Computed values

Formula  Symmetry  System  expt.  Method  Remark  Result
Mo4Ta2Hf26C19N13  No. 123  -  -  DFT (r2SCAN)  -  density 12.70 g/cm³; cohesive energy (E_coh) 7.73 eV/atom; N(E_F) 0.23 per eV per atom
TiK2O3  No. 9  -  TiK2O3 (Cmcm): density = 3.1 g/cm³  DFT (r2SCAN)  -  density 2.69 g/cm³; E_compound − E_competing phases 53 meV per atom; cohesive energy (E_coh) 5.08 eV/atom
Ag3CoCu6Al2  Cm  -  -  DFT (r2SCAN)  -  density 8.414 g/cm³; average nearest-neighbor distance 2.586 Å; lattice parameter along the a axis 13.61 Å; unit cell dimension b 3.761 Å; c 7.593 Å; β angle of the conventional unit cell 123.9 °
CuPt4La2As3  No. 115  -  -  DFT (r2SCAN)  -  density 11.6 g/cm³
melt-quenched amorphous Te-Ge-Sb (40 at.% Ge and 8 at.% Sb, balance Te)  -  -  -  r2SCAN+rVV10  a learned potential made the glass  density 5.610 g/cm³; E-modulus 28.210 GPa; mean coordination number (MCN) 2.913; avg. bond length 2.746 Å; ΔE_f 0.054 eV/atom
AlGa2MgBa  No. 119  -  -  DFT (r2SCAN)  -  density 4.567 g/cm³; average nearest-neighbor distance 2.857 Å; lattice parameter along the a axis 4.546 Å; c 11.54 Å; avg. NN distance at the Mg site (4 neighbors) 2.759 Å
NaLaCa2Se4  No. 65  -  -  hybrid DFT (HSE06)  -  density 4.239 g/cm³; average nearest-neighbor distance 2.999 Å; lattice parameter along the a axis 8.471 Å; unit cell dimension b 12.04 Å; c 4.284 Å; avg. NN distance at the Na site (6 neighbors) 3.035 Å
Ti5ON4  No. 12  -  -  DFT (r2SCAN)  -  density 5.41 g/cm³; E_compound − E_competing phases 10 meV per atom; cohesive energy (E_coh) 6.65 eV/atom; N(E_F) 0.44 per eV per atom
TiBO3  No. 15  -  -  DFT (r2SCAN)  -  density 3.77 g/cm³; E_compound − E_competing phases 26 meV per atom; cohesive energy (E_coh) 6.74 eV/atom
CsCdCO3H  No. 187  -  -  DFT (r2SCAN)  -  density 4.569 g/cm³; average nearest-neighbor distance 1.761 Å; lattice parameter along the a axis 5.456 Å; c 4.319 Å; avg. NN distance at the Cs site (6 neighbors) 2.851 Å
ordered Hg0.2Cd0.4Zn0.4Se  No. 119  -  -  DFT (r2SCAN)  -  density 5.99 g/cm³; E_compound − E_competing phases 19 meV per atom; cohesive energy (E_coh) 2.50 eV/atom
CrZr2O6  P-1  -  -  r2SCAN+U  -  density 5.65 g/cm³; E_compound − E_competing phases 140 meV per atom
Ge9Se6S2  No. 166  no spin  -  r2SCAN+rVV10  -  density 4.83 g/cm³; cohesive energy (E_coh) 3.55 eV/atom; N(E_F) 0.25 per eV per atom
Mg2CdZn2S5  I-4m2  -  -  r2SCAN+rVV10  -  density 3.47 g/cm³; E_compound − E_competing phases 38 meV per atom; cohesive energy (E_coh) 3.56 eV/atom
SrMnC2O6  No. 4  -  -  r2SCAN+U  -  density 3.63 g/cm³; E_compound − E_competing phases 41 meV per atom
TiV4C  P4/nmm  -  -  DFT (r2SCAN)  -  density 5.74 g/cm³; cohesive energy (E_coh) 5.50 eV/atom; N(E_F) 0.767 per eV per atom
NiSbSe  No. 31  -  -  DFT (r2SCAN)  -  density 7.344 g/cm³; average nearest-neighbor distance 2.473 Å; lattice parameter along the a axis 3.799 Å; unit cell dimension b 5.075 Å; c 6.085 Å; avg. NN distance at the Ni site (6 neighbors) 2.511 Å
PbZnCdSe4  No. 82  -  -  hybrid DFT (HSE06)  -  density 5.831 g/cm³; average nearest-neighbor distance 2.530 Å; lattice parameter along the a axis 5.917 Å; c 11.40 Å; avg. NN distance at the Pb site (4 neighbors) 2.635 Å
NiGeO3  No. 61  -  -  r2SCAN+U  -  density 5.35 g/cm³; E_compound − E_competing phases 38 meV per atom
Re4Mg2Si5  No. 72  -  -  DFT (r2SCAN)  -  density 9.88 g/cm³; E_compound − E_competing phases 57 meV per atom; cohesive energy (E_coh) 5.43 eV/atom; N(E_F) 0.29 per eV per atom
BeRb2O2  No. 12  -  -  DFT (r2SCAN)  elastically unstable  density 3.54 g/cm³
melt-quenched amorphous titanium zirconium tantalum oxide (Ti0.5Zr0.35Ta0.15O2.075)  -  -  -  r2SCAN+rVV10  a learned potential made the glass  density 5.30 g/cm³
Nb3C2  No. 70  -  -  DFT (r2SCAN)  -  density 7.66 g/cm³; E_compound − E_competing phases 21 meV per atom; cohesive energy (E_coh) 7.54 eV/atom; N(E_F) 0.54 per eV per atom
Al6Pt3Nb2Ta  No. 65  -  -  DFT (r2SCAN)  -  density 9.943 g/cm³; average nearest-neighbor distance 2.698 Å; lattice parameter along the a axis 4.102 Å; unit cell dimension b 12.26 Å; c 7.398 Å; average distance between Nb and its 12 nearest neighbours 2.885 Å
SmNi4In  F-43m  -  -  DFT (r2SCAN)  -  density 9.52 g/cm³; E_compound − E_competing phases 0 meV per atom; N(E_F) 0.64 per eV per atom
Ag2VO9S2  No. 9  -  -  r2SCAN+U+rVV10  -  density 4.48 g/cm³; E_compound − E_competing phases 38 meV per atom
Co3Pa  No. 221  -  -  OFR2  -  density 12.72 g/cm³; N(E_F) 0.56 per eV per atom
AlBPSb  No. 6  -  -  DFT (r2SCAN)  -  density 4.094 g/cm³; average nearest-neighbor distance 2.178 Å; lattice parameter along the a axis 6.200 Å; unit cell dimension b 3.722 Å; c 6.698 Å; β angle of the conventional unit cell 90.67 °
ordered AuGaS0.5Se1.5  No. 5  -  -  DFT (PBEsol)  -  density 7.303 g/cm³; average nearest-neighbor distance 2.387 Å; lattice parameter along the a axis 12.20 Å; unit cell dimension b 5.843 Å; c 5.774 Å; β angle of the conventional unit cell 117.6 °
NiZn5O6  No. 12  -  -  DFT (r2SCAN)  -  density 6.936 g/cm³; average nearest-neighbor distance 2.113 Å; lattice parameter along the a axis 5.208 Å; unit cell dimension b 9.018 Å; c 5.208 Å; β angle of the conventional unit cell 109.5 °
B6Sb  No. 164  -  -  r2SCAN+rVV10  -  density 3.99 g/cm³; cohesive energy (E_coh) 5.66 eV/atom
Pb2Hf3N2  No. 166  -  -  DFT (r2SCAN)  -  density 12.54 g/cm³; cohesive energy (E_coh) 5.95 eV/atom; N(E_F) 0.441 per eV per atom